First-principles data

Q: What does r2SCAN meta-GGA give for amorphous Si63Ta26Al11 oxynitride with 39% N (remark: a learned potential made the glass)?
A: The ΔE<sub>f</sub> is -2.099 eV atom⁻¹.

Q: What does r2SCAN+D3 give for amorphous Ge20As7Se73 (remark: a learned potential made the glass)?
A: The ΔE<sub>f</sub> is -0.108 eV atom⁻¹.

Q: What does r2SCAN meta-GGA give for amorphous Si65Ta26Al9 oxynitride with 11% N (remark: a learned potential made the glass)?
A: The ΔE<sub>f</sub> is -2.685 eV atom⁻¹.

Q: What does r2SCAN+D3 give for amorphous Ge<sub>8</sub>Si<sub>5</sub>Sb<sub>16</sub>Se<sub>71</sub> (remark: a learned potential made the glass)?
A: The ΔE<sub>f</sub> is -0.162 eV atom⁻¹.

Q: What does r2SCAN+D3 give for amorphous Si<sub>11</sub>Sb<sub>18</sub>S<sub>71</sub> (remark: a learned potential made the glass; the network and its density may be an artifact of the potential)?
A: The ΔE<sub>f</sub> is -0.285 eV atom⁻¹.

Task: estimate the r2SCAN meta-GGA result for amorphous (Al<sub>2</sub>O<sub>3</sub>)<sub>0.471</sub>(SiO<sub>2</sub>)<sub>0.529</sub> (remark: a learned potential made the glass).
Answer: ΔE<sub>f</sub> -3.020 eV atom⁻¹

Q: What does r2SCAN meta-GGA give for amorphous (SiO<sub>2</sub>)<sub>0.889</sub>(La<sub>2</sub>O<sub>3</sub>)<sub>0.111</sub> (remark: a learned potential made the glass)?
A: The ΔE<sub>f</sub> is -3.072 eV atom⁻¹.

Task: estimate the r2SCAN meta-GGA result for amorphous Si<sub>0.52</sub>Ta<sub>0.37</sub>La<sub>0.11</sub>O<sub>1.395</sub>N<sub>0.49</sub> (remark: a learned potential made the glass).
Answer: ΔE<sub>f</sub> -2.461 eV atom⁻¹

Task: estimate the r2SCAN+D3 result for amorphous As42S58 (remark: a learned potential made the glass).
Answer: ΔE<sub>f</sub> -0.0620 eV atom⁻¹